First-principles data

- Hf$_{2}$NiCu$_{3}$ (space group P4mm, tetragonal): r²SCAN V$_{zz}$ at the Ni nucleus -1.36 ×10²¹ V/m², η of the EFG at Ni 0.00, Ni quadrupolar coupling constant C$_{Q}$ (absolute value) 5.34 MHz, Ni NQR frequency ν$_{NQR}$ (highest line) 2.67 MHz
- Cu$_{2}$SiP$_{2}$ (space group I-42d, tetragonal): r²SCAN E$_{form}$ -0.14 eV per atom